Calculated properties

- ScMg2Hf in P4mm: r²SCAN E_above_hull 0.0 meV atom⁻¹, cohesive energy 3.49 eV per atom, D(E_F) 0.37 per eV per atom, γ_band 3.48 mJ/(mol K²), density ρ 4.97 g/cm3, formation enthalpy with spin-orbit coupling -0.033 eV per atom
- Mn3Fe2Co2 in R-3m, (11-20) slab, 4.8 Å thick film: PBEsol+DMFT Sommerfeld constant 58.065 mJ/(mol K²)